First-principles data

r2SCAN+rVV10 predicts that NaYP₄O₁₂ (No. 9) has a unit cell volume of 881.3 Å³, a number of formula units Z of 4 and a volume per atom of 12.24 Å³.